Simulation summary

cubic AsP in Fm-3m, #225 / r2SCAN, from the Fermi surface / ⟨ωp⟩: 9.74 eV
hexagonal InCu in P63/mmc, #194 / r2SCAN+rVV10, from the Fermi surface / ⟨ωp⟩: 9.01 eV
monoclinic GaHg2C in P21/c, #14 / r2SCAN, from the Fermi surface / ⟨ωp⟩: 3.76 eV
orthorhombic Al6Cu5 in Immm, #71 / r2SCAN, from the Fermi surface / ⟨ωp⟩: 5.99 eV
trigonal Th4Ca2P5 in P-3m1, #164 / r2SCAN, from the Fermi surface / ⟨ωp⟩: 3.02 eV
tetragonal Al3AuNb2 in P4/mmm, #123 / r2SCAN, from the Fermi surface / ⟨ωp⟩: 4.38 eV
orthorhombic Ir2Mg in Cmcm, #63 / r2SCAN+rVV10, from the Fermi surface / ⟨ωp⟩: 3.75 eV
orthorhombic Ni5Te4 in Pmm2, #25 / r2SCAN, from the Fermi surface / ⟨ωp⟩: 2.95 eV